{"formula": "MnNi3", "sg": "I4/mmm, No. 139", "xc": "DFT-r2SCAN", "remark": "the magnetic order is undecided", "net moment per formula unit [μB]": 5.62}
{"formula": "La3Fe2RuCo6", "sg": "C2/m, No. 12", "xc": "AM05", "remark": "another spin order may be lower", "net moment per formula unit [μB]": 9.62}
{"formula": "ScFeSi3", "sg": "I4mm", "xc": "DFT-r2SCAN", "net moment per formula unit [μB]": 0.00}
{"formula": "C36H22Br3N10", "sg": "P-1, No. 2", "xc": "MS-PBEl", "remark": "doubtful: the run may have ended in a false, metastable or unconverged electronic or spin state", "net moment per formula unit [μB]": 0.00}
{"formula": "Sc6NiRu", "sg": "I4/mmm, No. 139", "xc": "DFT-r2SCAN", "net moment per formula unit [μB]": 3.99}
{"formula": "TaWCo4", "sg": "Cmmm, No. 65", "xc": "AM05+SOC", "remark": "another spin order may be lower", "net moment per formula unit [μB]": 1.91}
{"formula": "SrMgNi4", "sg": "F-43m, No. 216", "xc": "DFT-r2SCAN", "net moment per formula unit [μB]": 1.46}
{"formula": "Ag2HgI4", "sg": "P21", "xc": "DFT-r2SCAN", "net moment per formula unit [μB]": 0.00}